Q: What does MACE-MPA-0 (machine-learned potential) give for In2CuCoNi2 (P3m1)?
A: The cell volume (6 atoms) is 85.03 Å³ and the volume per atom is 14.17 Å³.